Task: estimate the r2SCAN meta-GGA result for ZnAl2S4 (Fd-3m).
Answer: modulus of rigidity 50.7 GPa, E 129 GPa, lateral contraction ratio ν 0.27, calculated density 3.27 g/cm^3, bulk modulus B 94.6 GPa and universal elastic anisotropy index 0.99
Experiment gives it a density of 3.3 g/cm³ (spinel, experimental density).

Q: What does r2SCAN meta-GGA give for TiNbMo (#156)?
A: The modulus of rigidity is 47.0 GPa, the E is 130 GPa, the lateral contraction ratio ν is 0.38, the calculated density is 7.85 g/cm^3, the bulk modulus B is 178 GPa and the universal elastic anisotropy index is 1.1.